Calculated properties

With r2SCAN, we obtain for Y3GaAl3 [Imm2] a N(EF) of 0.49 per eV per atom.
With r2SCAN, we obtain for orthorhombic CoNi [Pmma, No. 51] a mass density of 9.19 g/cm3, an energy relative to competing phases of -9 meV atom⁻¹, a cohesive energy per atom of 4.71 eV per atom and a N(EF) of 0.55 per eV per atom.
Calculations on Ca2Mg3Cu2 [Cmmm] with r2SCAN yield a ΔEf of -0.06 eV per atom.
Calculations on RbNbB2O6 [Pmn21] with r2SCAN yield an elastic modulus c44 of 13.9 GPa, an elastic modulus c55 of 69.5 GPa and an elastic modulus c66 of 9.1 GPa.
Calculations on N on O's site in CaSc2O4 [Cmcm] (site 4a at 0 0 0) with HSE06 (remark: further charges may be stable) yield an E(0/−1) - E_VBM of 1.83 eV and an E_CBM - E(0/−1) of 2.66 eV.
Calculations on a neutral O vacancy in Ta2VO6 [P-31m] (27-atom cell) with HSE06 yield a calculated largest Eg near the Fermi energy of 1.435 eV, a calculated electronic gap between occupied and empty levels of 1.435 eV, a total spin magnetic moment of the cell of 9 μ_B and a max. atomic spin moment ms of 2.675 μ_B.
Calculations on rhombohedral Sc4RhAgGa2 [R-3m, No. 166] with r2SCAN yield a free-carrier plasma frequency of 4.02 eV, a root-mean-square Fermi velocity of 4.58 ×10⁵ m/s, a ρλ of 14.8 ×10⁻¹⁶ Ω m², a minimum plasma frequency of 3.73 eV, a largest principal value of ωp of 4.16 eV and a best-axis ρλ of 13.8 ×10⁻¹⁶ Ω m².
Calculations on YZrSnC [P-3m1] with PET-OMat-S (machine-learned potential) yield a K0 of 93 GPa.
With r2SCAN+U, we obtain for orthorhombic LiCuFeO4 [Imma, No. 74] a formation energy relative to the convex hull of 58 meV atom⁻¹ and a mass density of 4.37 g/cm3.
Calculations on rhombohedral LuCu3S3 [R-3, No. 148] with r2SCAN yield a principal component of the electric field gradient at the lutetium site of 1.61 ×10²¹ V/m², a η of the EFG at Lu of 0.00, an abs(CQ) for Lu of 136 MHz, a highest Lu NQR frequency of 29.1 MHz, a principal component of the electric field gradient at the copper site of 1.18 ×10²¹ V/m² and a η of the EFG at Cu of 0.65.
With r2SCAN, we obtain for trigonal ordered Hf0.5Zr1.5N [P-3m1, No. 164] a free-carrier plasma frequency of 3.05 eV, a root-mean-square Fermi velocity of 2.88 ×10⁵ m/s, a ρλ of 16.9 ×10⁻¹⁶ Ω m², a minimum plasma frequency of 2.98 eV, a largest principal value of ωp of 3.20 eV and a best-axis ρλ of 14.7 ×10⁻¹⁶ Ω m².
Calculations on monoclinic Fe2Co3 [C2/m, No. 12] with r2SCAN yield a colour parameter L* of 79, a CIELAB a* of 1, a b* value of 3 and a C* of 3.
Calculations on tetragonal Y2CoNiB2N2 [P-4m2, No. 115] with r2SCAN yield a K0 of 201 GPa.
With vdW-DF-cx, we obtain for tetragonal ordered Ta2.5Nb0.5In [I4/mmm, No. 139] (remark: doubtful: it includes the strain energy of another functional's geometry) an excess enthalpy over a mechanical mixture of P4/mmm Ta3In and P4/mmm Nb3In of 4.904 meV atom⁻¹.
Calculations on cubic PuRh3 [Pm-3m, No. 221] with r2SCAN yield an average net Bader charge per Pu atom of 1.33 e and an average net Bader charge per Rh atom of -0.44 e.
With r2SCAN with HSE06 band edges, we obtain for interstitial O in MgAl2O4 [Cmcm] (remark: further charges may be stable) a ZPL energy for hole capture by the -1 charge state of 4.27 eV, a relaxation energy for hole capture in charge state -1 of 2.59 eV, an average vibrational quantum for hole capture by a center of charge -1 of 65 meV, a lower limit of the Huang-Rhys parameter for hole capture at q = -1 of 39.9, a crossing-point barrier for nonradiative multiphonon hole capture by the center in charge state -1 of 0.27 eV and a luminescence band maximum for radiative capture of a hole by the defect with charge -1 of 1.67 eV.
Calculations on hexagonal BaSn5 [P6/mmm, No. 191] with r2SCAN0 yield a ΔEf of -0.22 eV per atom.
With PBE0, we obtain for chalcopyrite AgGaSe2 [I-42d, No. 122] (on the r2SCAN structure) a calculated minimum direct band gap of 2.01 eV. Experimentally, AgGaSe2 (I-42d) has a band gap of 1.8 eV (chalcopyrite, 298 K, direct).
Calculations on hexagonal Y8PdS3 [P63mc, No. 186] with r2SCAN+rVV10 yield a Bader volume averaged over Y sites of 24.4 Å³, a Bader volume averaged over Pd sites of 41.1 Å³ and a Bader volume averaged over S sites of 27.8 Å³.
Calculations on AgGaSnSe4 [I-4] with HSE06 yield a calculated band-gap energy of 1.83 eV. Experimentally, AgGaSnSe4 (tetragonal) has a band gap of 1.7 eV.
Calculations on tetragonal BaTaRuAs2 [I-4m2, No. 119] with r2SCAN yield a K0 of 87 GPa.
With r2SCAN+SOC, we obtain for rhombohedral Nb3AuN [R-3m, No. 166] a density of states N(E) averaged over approximately EF ± 0.4 eV of 0.709 states/eV per atom.
With r2SCAN, we obtain for hexagonal NiZn2Ga [P63/mmc, No. 194] (remark: metallic, and in good metals electrons carry most of the heat) a bulk-to-shear modulus ratio of 2.09, a longitudinal elastic wave velocity (vl) of 5.07 km/s, a shear wave velocity of 2.74 km/s, a Debye sound velocity vD of 3.06 km/s, a Debye temperature (ΘD) of 380 K and a minimum lattice thermal conductivity κ_min of 1.0 W/m-K.
Calculations on tetragonal Pt8In2P [P4/mmm, No. 123] with r2SCAN yield a number of electrons in occupied 5d states per Pt atom of 9.0, a Pt 5d-band center vs. EF (occupied states) of -3.27 eV, a number of electrons in occupied 5s states per In atom of 1.1, an In 5s-band center vs. EF (occupied states) of -6.60 eV, a number of electrons in occupied 5p states per In atom of 2.1 and an In 5p-band center vs. EF (occupied states) of -4.68 eV.